First-principles data

With PET-OMAD-S (machine-learned potential), we obtain for AlP [P4₂/mnm] a cell volume (8 atoms) of 171.3 Å³ and a volume per atom of 21.42 Å³.

With SevenNet-l3i5 (machine-learned potential), we obtain for Hf₂TaTi₃N₆ [R32] a cell volume V (hexagonal axes) of 377.3 Å³ and a number of formula units Z of 3.

With PBE, we obtain for NbVSe₅ [Pmn2₁] a volume of the unit cell of 412.9 Å³ and a number of formula units Z of 2.

Calculations on SrCaGa₂H₂F₈ [I4/mmm] with PBEsol yield a cell volume of 371.4 Å³, a number of atoms in the cell of 28 and a volume per atom of 13.27 Å³.

Calculations on RhPCl₂ [P3m1] with HSE06+D3(BJ) yield a volume of the unit cell (4 atoms) of 76.37 Å³.

With GFN1-xTB (tight binding), we obtain for Sn₇C [P4̄3m] a cell volume V (8 atoms) of 224.5 Å³.

Calculations on BaAl₂SnO₆ [P4/mmm] with LDA yield a cell volume (10 atoms) of 104.6 Å³.

Calculations on YRu2B2 [I4/mmm] with r²SCAN yield a unit cell volume (10 atoms) of 147.4 Å³ and a volume per atom of 14.74 Å³.

Calculations on TiSiO₄ [P2₁/c] with PBEsol yield a unit cell volume (Z = 2) of 108.7 Å³ and a volume per atom of 9.054 Å³.

With PBEsol, we obtain for CdHgMn₂Te₄ [P3m1] (remark: not the ground state) a unit cell volume of 259.0 Å³ and a number of formula units Z of 1.

Calculations on B2 CoAl [Pm-3m] with r²SCAN yield a conventional cell volume of 22.50 Å³ and a number of atoms in the cell of 2.

With GFN1-xTB (tight binding), we obtain for W₃TaSe₈ [P6̄m2] a unit cell volume (Z = 1) of 224.5 Å³ and a volume per atom of 18.71 Å³.

With r²SCAN, we obtain for CrTe2 [Pa-3] a volume of the conventional unit cell of 303.6 Å³, a number of formula units Z of 4 and a volume per atom of 25.30 Å³.

With r²SCAN, we obtain for Ni₂As [Fm3̄m] a unit cell volume (Z = 4) of 159.3 Å³.

Calculations on Ra₃LaO₄ [C2/m] with PBEsol yield a volume of the unit cell of 333.0 Å³ and a number of formula units Z of 2.

With r2SCAN+rVV10, we obtain for RbK2InAs2 [Cmce] a volume of the conventional unit cell (48 atoms) of 1531 Å³ and a volume per atom of 31.89 Å³.